r²SCAN gives TlMnRhSe₃ (P6₃mc) a cell volume (Z = 2) of 281.9 Å³ and a volume per atom of 23.49 Å³.
r²SCAN gives TaNbMo₆ (Amm2) a cell volume (16 atoms) of 258.2 Å³.
GGA-PBEsol gives Pd2Au5Hg2 (C2/m) a cell volume of 307.9 Å³ and a number of formula units Z of 2.
r2SCAN+SOC gives Cd3Ag (Cmmm) a cell volume of 159.4 Å³ and a number of formula units Z of 2.
PET-MAD-S 1.6 (machine-learned potential) gives BaMg₂AgZn (I4mm) a cell volume (Z = 2) of 261.3 Å³.
r²SCAN gives YAu₇Ga₅ (Imm2) a cell volume (26 atoms) of 465.1 Å³.
r²SCAN gives AgHg₂InS₄ (I4̄2m) a cell volume (Z = 2) of 405.0 Å³.
SCAN+rVV10 gives Mg₄ZnSe₅ (I4̄m2) a cell volume of 503.1 Å³ and a number of formula units Z of 2.